With r2SCANh, we obtain for MnFe3O5 in Cmcm a band gap calculated with the r2SCANh hybrid functional of 1.17 eV and a difference between the direct and fundamental band gaps (r2SCANh) of 0.00 eV.
With r2SCANh, we obtain for ZnMn2Sr2As2O2 in No. 139 a band gap calculated with the r2SCANh hybrid functional of 1.51 eV and a difference between the direct and fundamental band gaps (r2SCANh) of 0.02 eV.